Compound	Symmetry	Functional	Log moment slope with log volume	Hydrostatic bulk modulus [GPa]
Gd4RhCd	F-43m, cubic	r²SCAN	0.09	57.8